SnPt₂Ti₂Si [Pm], In incorporated on the Si sublattice, 1b lattice site, (x, y, z) = (0.62, 0.5, 0.37), growth limit where this defect forms most easily
functional: r2SCAN with HSE06 band edges
defect formation energy ΔHD,q (q = 0, EF = EV): 0.43 eV
defect formation energy ΔHD,q (q = -1, EF = EV): 0.46 eV

In₂Mg₂O₅ [R3m]
functional: GGA-PBEsol
lowest zone-center optical phonon frequency (negative if imaginary): 62.87 cm-1
mean clamped-ion dielectric constant: 4.103
orientationally averaged refractive index in the long-wavelength limit: 2.026

Pnma La2TiO5(001) on Cc Cu2SiSe3(010)
functional: r2SCAN+rVV10 with HSE06 band edges
valence-band edge of La₂TiO₅ above that of Cu₂SiSe₃: -2.79 eV
conduction-band edge of La₂TiO₅ above that of Cu₂SiSe₃: 0.89 eV

La2Rh4FeSb3 [P-4m2]
functional: GGA-PBEsol
E_f: -0.7 eV/atom

InZn₆Ti₅ [Immm]
functional: r²SCAN
theoretical bandgap: 0.0 eV

Co₅Ca₆O₁₅ [C2]
functional: HSE
highest Co on-site moment magnitude within atom-centered spheres: 0.97 μB

AlCuIrTi [F4̄3m]
functional: GGA-PBEsol
volume per atom: 14 Å³ per atom

Ruddlesden-Popper ZrBa₂O₄
functional: r2SCAN+rVV10
G: 60 GPa
E: 156 GPa